Calculated properties

Pb3CdSn2Te6 (Amm2); DFT-PBE; cell volume 802.4 Å³; number of formula units Z 2; volume per atom 33.43 Å³
orthorhombic Sn₄NaKCs₂ (#63); DFT-r2SCAN; cell volume 1361 Å³; number of formula units Z 4; volume per atom 42.52 Å³
orthorhombic Ta₃CB₂ (#38); MACE-MPA-0 (machine-learned potential); cell volume (Z = 4) 285.6 Å³
rhombohedral Se (selenium) (#148); DFT-PBE; cell volume (hexagonal axes, 27 atoms) 756.3 Å³